## BaAg2Sb2 in I4/mmm
r2SCAN+rVV10 results
calculated band-gap energy: 0.00 eV

## monoclinic AgV3O8 in P21/m
DD-RSH-CAM with spin-orbit coupling results
calculated band-gap energy: 3.09 eV